First-principles data

| Formula | Symmetry | Case | Method | Remark | Result | measured |
|---|---|---|---|---|---|---|
| Ga5Al2P5Sb2 | R3m, No. 160 | - | MACE-MPA-0 (machine-learned potential) | - | elastic constant C44 31.41 GPa; Hill-averaged Poisson ratio 0.292; empirical Vickers hardness estimate 5.043 GPa; longitudinal acoustic velocity (polycrystalline average) 5.260 km s⁻¹; polycrystalline transverse sound velocity 2.853 km s⁻¹; θD from the mean sound velocity 332.5 K | - |
| HfZrVS6 | P3m1, No. 156 | - | r²SCAN+rVV10 | doubtful: it includes the strain energy of another functional's geometry | heat of formation -1.6 eV atom⁻¹ | - |
| Ba3Mg2In4 | C2/m, No. 12 | - | r2SCAN | - | elastic tensor component C46 -2.6 GPa | - |
| BiAl(BO3)2 | R-3, No. 148 | - | r2SCAN | - | net magnetization 0.0 μB per atom | - |
| In4GaAlSb6 | P3m1, No. 156 | neutral vacancy on the indium sublattice (site 1 of 4), 36-atom host supercell, chemical potentials taken from the elemental phases | r2SCAN | doubtful | E_form 2.6 eV | - |
| KAgSe | P4/nmm, No. 129 | - | r²SCAN+rVV10 shifted to the HSE06 gap | - | n∞ 2.37; optical permittivity ε_opt 5.63; n at 589 nm 2.55; long-wavelength refractive-index anisotropy 0.016; refractive-index anisotropy at 589 nm 0.204; absorption threshold for vertical transitions at α = 1 μm⁻¹ 1.46 eV | - |
| Lu4Zr3O12 | P1, No. 1 | - | r2SCAN | - | electron-phonon contribution to the band gap temperature coefficient at 300 K (fixed lattice) -0.81 meV/K; explicit (electron-phonon) part of the zero-point shift of Eg -810 meV; explicit electron-phonon contribution to the Eg shift at 300 K (zero-point plus thermal) -940 meV | - |
| MgBe2Ta6O11 | P-3m1 | temperature: 300 | Boltzmann equation in PET-MAD, on a structure that the potential relaxed and DFT didn't | - | phonon MFP at 50% of cumulative κL at 300 K from the Boltzmann transport equation with an MLIP 66.0 nm; lattice thermal conductivity κa at 300 K (Boltzmann transport, ML potential) 10.03 W m-1 K-1; BTE-calculated LTC along the b axis at 300 K using a machine-learning force field (MLFF) 10.03 W m-1 K-1 | - |
| quartz (SiO2) | P3_221, No. 154 | antimony-on-silicon substitution, 16.7% Sb doping | r2SCAN | - | calculated widest band gap in the vicinity of the Fermi level 2.589 eV; calculated ε(lowest unoccupied) − ε(highest occupied) 0.850 eV | undoped SiO2 (quartz, P3121): band gap 9.0 eV (approximate) |
| TiS5 | Cmcm, No. 63 | electron transport | r²SCAN with spin–orbit coupling | The undoped crystal's own electrons and holes change the coefficient by 10 μV/K or more up to 10¹⁹ per cm³ at 300 K, up to 10²⁰ at 600 K and up to 10²⁰ at 900 K, and the second set's often at heavier doping and lower temperature too. Those values hang on the gap, and on giving electrons and holes the same relaxation time. r2SCAN usually makes a gap too narrow. HSE06 gives these bands a gap of 0.06 eV | Seebeck coefficient at 600 K and a carrier concentration of 1e+18 cm⁻³ -17 uV/K; Seebeck coefficient at 600 K and a carrier concentration of 1e+19 cm⁻³ -54 uV/K; Seebeck coefficient at 600 K and a carrier concentration of 1e+20 cm⁻³ -99 uV/K; Seebeck coefficient at 600 K and a carrier concentration of 1e+21 cm⁻³ -42 uV/K | - |
| Ag3BrCl2 | Cc | - | r²SCAN+rVV10 | - | energy above hull (E_hull) 29 meV atom⁻¹; cohesive energy per atom 2.83 eV atom⁻¹; D_calc 5.73 g cm⁻³ | - |
| Mg2BiBr | Cmcm, No. 63 | - | HSE06 | - | calculated lowest direct bandgap 1.72 eV; calculated band gap including spin-orbit coupling 1.41 eV; calculated lowest direct energy gap with spin–orbit effects 1.41 eV | - |
| In2Ga2SSe3 | Pm, No. 6 | -2.4% (001) biaxial strain | N12-SX | - | calculated band-gap energy 2.2 eV | - |
| MnAu3In | P2_1/m, No. 11 | - | r2SCAN | - | heat of formation -0.2 eV atom⁻¹ | - |
| Ba2Mn2O5 | Pbam, No. 55 | - | r²SCAN+U | - | largest sphere-integrated spin magnetic moment 3.23 Bohr magnetons; total energy of the lowest non-AM ordering minus that of the lowest AM ordering -100 meV per magnetic atom | - |
| Sc3ZrAl8 | P3m1, No. 156 | - | r2SCAN | - | abs. cross section per particle volume (small sphere in water, 400–700 nm) 12 μm²/μm³; abs. cross section per particle volume (small sphere in water, 700–1350 nm) 4.5 μm²/μm³ | - |
| Rb3YTh2Te6 | C2/m, No. 12 | - | r²SCAN+rVV10 | - | EFG tensor eigenvalue Vzz for Y -0.76 ×10²¹ V/m²; asymmetry parameter η of the Y EFG tensor 0.03; EFG tensor eigenvalue Vzz for Th -0.58 ×10²¹ V/m²; asymmetry parameter η of the Th EFG tensor 0.32; abs(CQ) for Th 43.3 MHz; highest zero-field quadrupole resonance frequency of the Th nuclei 12.7 MHz | - |
| TaCuGaAl | Pmmm, No. 47 | - | r2SCAN | - | L* 74; a* value 0.00; CIELAB b* 0.00; chroma C* 0.00 | - |
| MnPdSb6 | C2/m, No. 12 | - | r²SCAN+rVV10 | - | heat of formation -0.2 eV atom⁻¹ | - |
| Sr3WN4 | Pmn2_1, No. 31 | tungsten-on-nitrogen antisite defect, Wyckoff position 4b at (0.2, 0.69, 0.55), most favourable chemical potential limit for the defect | r²SCAN with HSE06 band edges | further charges may be stable | energy of formation for net charge +2 with the electron chemical potential at the VBM 3.99 eV; energy of formation for net charge +1 with the electron chemical potential at the VBM 5.26 eV; energy of formation for net charge 0 with the electron chemical potential at the VBM 7.53 eV; energy of formation for net charge -1 with the electron chemical potential at the VBM 10.81 eV; energy of formation for net charge -2 with the electron chemical potential at the VBM 13.73 eV; energy of formation for net charge -3 with the electron chemical potential at the VBM 17.16 eV | - |
| KNaTaNbS6 | P1, No. 1 | - | PBEsol | doubtful | Hill-averaged Poisson ratio 0.316; polycrystalline transverse sound velocity 1.928 km s⁻¹; θD from the mean sound velocity 228.8 K | - |
| Hf2MoGa5 | I4/mmm, No. 139 | - | r2SCAN | - | Re(ε) at 633 nm -2.3; imaginary part of the dielectric function at 633 nm 23 | - |
| Bi2Mo3O12 | P2_1/c, No. 14 | fluorine-on-oxygen substitution, crystallographic site 4e at (0.38, 0.21, 0.43), synthesis conditions most favoring the defect | r²SCAN with HSE06 band edges | further charges may be stable | energy of formation for net charge +1 with the electron chemical potential at the VBM -2.05 eV; energy of formation for net charge 0 with the electron chemical potential at the VBM 0.58 eV; energy of formation for net charge -1 with the electron chemical potential at the VBM 4.41 eV | - |
| BaZnO2 | Cmcm, No. 63 | - | r2SCAN | - | square root of the per-axis mean-square displacement (MSD) of Ba at 0 K 0.037 Å; square root of the per-axis mean-square displacement (MSD) of Zn at 0 K 0.041 Å; square root of the per-axis mean-square displacement (MSD) of O at 0 K 0.062 Å | - |